* CdAl2B6 (P6/mmm): r2SCAN unit cell volume (9 atoms) 84.36 Å³
* YAlGe (Cmcm, no. 63): PBE cell volume (Z = 4) 246.1 Å³
* hexagonal close-packed V: PBE cell volume V 27.69 Å³, number of atoms in the cell 2
* CsPaOsO₆ (Imma, no. 74): r2SCAN cell volume (36 atoms) 626.0 Å³
* CaBNO₅ (P3₁21, no. 152): SevenNet-l3i5 (machine-learned potential) cell volume V 239.7 Å³, number of atoms in the cell 24
* VOs (Pm-3m): PBEsol conventional cell volume 26.68 Å³, number of atoms in the cell 2
* NdAsO₄ (I4₁/amd, no. 141): PBEsol volume of the unit cell (24 atoms) 341.0 Å³, volume per atom 14.21 Å³
* InGaAlAs₃ (Cc, no. 9): GFN1-xTB (tight binding) unit-cell volume 564.2 Å³, number of atoms in the cell 24
* BeHg₆Te₇ (R3, no. 146): HSE06 cell volume V (hexagonal axes, Z = 3) 1383 Å³, volume per atom 32.93 Å³
* Sr₂HfSnO₆ (P4/mmm, no. 123): SevenNet-0 (machine-learned potential) unit cell volume (Z = 1) 140.5 Å³
* CaBePH (P3m1, no. 156): r2SCAN unit cell volume (4 atoms) 54.17 Å³
* Hf₃Zr₅In₂Bi₂ (Imm2, no. 44): SevenNet-0 (machine-learned potential) unit-cell volume (24 atoms) 553.9 Å³